First-principles data

[r²SCAN] ScPd2In2 [P-3m1]: states at the Fermi level per eV per atom of its element (Sc 3d) = 0.50, states at the Fermi level per eV per atom of its element (Pd 4d) = 0.12, states at the Fermi level per eV per atom of its element (In 5s) = 0.029, states at the Fermi level per eV per atom of its element (In 5p) = 0.33
[r²SCAN] SrRhO3 [I4/mcm]: states at the Fermi level per eV per atom of its element (Sr 4d) = 0.047, states at the Fermi level per eV per atom of its element (Rh 4d) = 0.86, states at the Fermi level per eV per atom of its element (O 2p) = 0.23
[r²SCAN] tetragonal AlZn₂Fe [I4/mmm, tetragonal]: states at the Fermi level per eV per atom of its element (Fe 3d) = 0.58, states at the Fermi level per eV per atom of its element (Zn 3d) = 0.009, states at the Fermi level per eV per atom of its element (Al 3p) = 0.15
[r²SCAN] tetragonal PtZr₅ [P4/mmm, tetragonal]: states at the Fermi level per eV per atom of its element (Zr 4d) = 1.06, states at the Fermi level per eV per atom of its element (Pt 5d) = 0.20
[r²SCAN] orthorhombic Ni₆CoV₂ [Fmmm, orthorhombic]: states at the Fermi level per eV per atom of its element (V 3d) = 0.90, states at the Fermi level per eV per atom of its element (Co 3d) = 0.74, states at the Fermi level per eV per atom of its element (Ni 3d) = 0.60
[r²SCAN] Ca3Mg2Zn [Cmcm]: states at the Fermi level per eV per atom of its element (Ca 3d) = 0.77, states at the Fermi level per eV per atom of its element (Zn 3d) = 0.005
[r²SCAN] rhombohedral Al₂Pd₂Ti₃ [R-3m, rhombohedral]: states at the Fermi level per eV per atom of its element (Ti 3d) = 0.51, states at the Fermi level per eV per atom of its element (Pd 4d) = 0.14, states at the Fermi level per eV per atom of its element (Al 3p) = 0.14
[r²SCAN] tetragonal Ir₄LaCaSi₄ [P4/mmm, tetragonal]: states at the Fermi level per eV per atom of its element (Ca 3d) = 0.29, states at the Fermi level per eV per atom of its element (La 5d) = 0.66, states at the Fermi level per eV per atom of its element (La 4f) = 0.073, states at the Fermi level per eV per atom of its element (Ir 5d) = 0.22, states at the Fermi level per eV per atom of its element (Si 3p) = 0.17
[r²SCAN] trigonal Al₂Ga₂ScSr [P-3m1, trigonal]: states at the Fermi level per eV per atom of its element (Sr 4d) = 0.78, states at the Fermi level per eV per atom of its element (Sc 3d) = 0.86, states at the Fermi level per eV per atom of its element (Ga 4s) = 0.029, states at the Fermi level per eV per atom of its element (Ga 4p) = 0.25, states at the Fermi level per eV per atom of its element (Al 3p) = 0.33
[r2SCAN+U] orthorhombic NiPrO₃: states at the Fermi level per eV per atom of its element (Pr 5d) = 0.008, states at the Fermi level per eV per atom of its element (Ni 3d) = 0.17, states at the Fermi level per eV per atom of its element (O 2p) = 0.14
[r²SCAN] tetragonal Hf₄ScN₅ [I4/m, tetragonal]: states at the Fermi level per eV per atom of its element (Sc 3d) = 0.39, states at the Fermi level per eV per atom of its element (Hf 5d) = 0.44, states at the Fermi level per eV per atom of its element (N 2p) = 0.093
[r²SCAN] Zr3Ag2 [I4/mmm]: states at the Fermi level per eV per atom of its element (Zr 4d) = 1.11, states at the Fermi level per eV per atom of its element (Ag 4d) = 0.041
[r²SCAN] monoclinic SnLi₅As₃ [C2/c, monoclinic]: states at the Fermi level per eV per atom of its element (Sn 5s) = 0.052, states at the Fermi level per eV per atom of its element (Sn 5p) = 0.058, states at the Fermi level per eV per atom of its element (As 4s) = 0.006, states at the Fermi level per eV per atom of its element (As 4p) = 0.25
[r²SCAN] tetragonal Rh₄La₂As₃P [P-4m2, tetragonal]: states at the Fermi level per eV per atom of its element (La 5d) = 0.55, states at the Fermi level per eV per atom of its element (La 4f) = 0.092, states at the Fermi level per eV per atom of its element (Rh 4d) = 0.61, states at the Fermi level per eV per atom of its element (As 4s) = 0.034, states at the Fermi level per eV per atom of its element (As 4p) = 0.34, states at the Fermi level per eV per atom of its element (P 3p) = 0.20
[r²SCAN] monoclinic InAg₈Cu₂ [C2/m, monoclinic]: states at the Fermi level per eV per atom of its element (Cu 3d) = 0.084, states at the Fermi level per eV per atom of its element (Ag 4d) = 0.043, states at the Fermi level per eV per atom of its element (In 5s) = 0.13, states at the Fermi level per eV per atom of its element (In 5p) = 0.52
[r2SCAN+rVV10] orthorhombic W₃NbS₈ [Pmm2, orthorhombic]: states at the Fermi level per eV per atom of its element (Nb 4d) = 0.86, states at the Fermi level per eV per atom of its element (W 5d) = 0.30, states at the Fermi level per eV per atom of its element (S 3p) = 0.081